First-principles data

LaCu4 (space group I4/mmm) | HSE12 | theoretical band gap: 0.00 eV
Ca$_{2}$CO$_{4}$ (space group Pnma), on the lattice of Ca2SiO4 | hybrid DFT (HSE06) | theoretical band gap: 4.93 eV
Ag2GaAlS4 (space group I-4) | hybrid DFT (HSE06) | theoretical band gap: 2.71 eV
BaTcO$_{3}$ (space group P6$_{3}$/mmc) | DFT (r2SCAN) | theoretical band gap: 1.51 eV
luzonite-type In$_{0.25}$Ga$_{0.75}$P | GW (G0W0@r²SCAN) | theoretical band gap: 2.19 eV
CrNpOS2 (space group C2/m) | hybrid DFT (HSE06) | theoretical band gap: 1.01 eV
B1 ZnO, -1.5% uniaxial strain along [111], other dimensions held | LDA (VWN) | theoretical band gap: 0.99 eV [experimental value: unstrained ZnO (wurtzite, P63mc): band gap 3.2 eV]
MnCo (space group Cmmm) | DFT (r2SCAN) | theoretical band gap: 0.00 eV